Simulation summary

cubic Sc₄PdZn₃ intermetallic [#229] by DFT (r2SCAN) => total magnetic moment 0.00 μB per formula unit
tetragonal titanium palladium telluride TiPd₅Te [#123] by DFT (r2SCAN) => total spin moment per formula unit 0.00 μB
rhombohedral Bi₄Li₂PbSb₂Sn [#160] by r²SCAN+rVV10 => magnetic moment 0.00 μB per formula unit
orthorhombic niobium nickel germanide NbNiGe [#62] by DFT (PBEsol) => magnetic moment 0.00 μB per formula unit
cubic MnCu₃Be₄ intermetallic [#229] by DFT (r2SCAN) => net moment per formula unit 0.00 μB
hexagonal iron niobium sulfide FeNbS₄ [#187] by DFT-LDA (remark: another spin order may be lower) => net magnetic moment 1.17 μB per formula unit
tetragonal cerium ruthenium silicide CeRuSi [#129] by DFT (PBEsol) => total magnetic moment 0.33 μB per formula unit
orthorhombic AsLaO [#63] by DFT (PBEsol) => total magnetic moment per formula unit 0.00 μB
rhombohedral indium tin bromide InSnBr₃ [#161] by r²SCAN+rVV10 => magnetic moment 0.00 μB per formula unit
rhombohedral Sc₂O₃ (scandia) [#167] by DFT (PBE) => total spin moment per formula unit 0.00 μB
tetragonal GeInNaSe₄ [#82] by r²SCAN+rVV10 => total spin moment 0.00 μB/formula unit
TaW3B4 [Pmm2] by DFT (r2SCAN) => magnetic moment 0.00 μB per formula unit
tetragonal calcium lanthanum cobalt phosphide Ca₃LaCo₈P₈ [#123] by DFT (r2SCAN) => total spin moment 5.84 μB per formula unit
monoclinic tantalum chromium silicide TaCrSi₄ [#12] by DFT (r2SCAN) => total magnetic moment 0.00 μB per formula unit
monoclinic BeO₄PbSi [#9] by DFT (r2SCAN) => magnetic moment 0.00 μB/formula unit
monoclinic BCuS₂ [#9] by DFT (r2SCAN) => total magnetic moment 0.00 μB/formula unit
tetragonal CrBr₂ (chromium dibromide) [#136] by r²SCAN+rVV10 => magnetic moment per formula unit 4.00 μB
PbICl [Pnma] by r²SCAN+rVV10 => net moment 0.00 μB/formula unit
Ho-211 (BaCuHo₂O₅) by hybrid DFT (HSE06) (remark: in its own antiferromagnetic order; 4f moments left out) => total magnetic moment 0.00 μB/formula unit
tetragonal TaMnPt₂ intermetallic [#139] by DFT (r2SCAN) => magnetic moment 0.00 μB/formula unit
triclinic V₂Ni₁₃ intermetallic [#2] by DFT (r2SCAN) => total magnetic moment 4.71 μB per formula unit
trigonal cesium silver cobalt chloride Cs₃AgCo₂Cl₈ [#164] by r²SCAN+U+rVV10 => total spin moment 0.00 μB per formula unit
rhombohedral hafnium titanium nitride Hf₁₂TiN₇ [#148] by DFT (r2SCAN) => total magnetic moment 0.00 μB per formula unit
Mg2ZrAu [P3] by DFT (r2SCAN) => magnetic moment 0.00 μB/formula unit